Simulation summary

Formula & Symmetry & Functional & Eg (HSE06+SOC) [eV] & HSE06 topological band gap [eV] \\
\hline
Hg2BiI & I-42d & HSE06 with spin-orbit coupling & 0.00 & 0.00 \\